Compound  Symmetry  Method  Energy above the convex hull [meV atom⁻¹]  Cohesive energy of the solid [eV atom⁻¹]  Calculated density [g/cm3]  SOC-corrected formation energy [eV atom⁻¹]
cesium ytterbium bromide CsYbBr3  Pm-3m  r2SCAN+rVV10  0.0  3.67  5.02  -2.151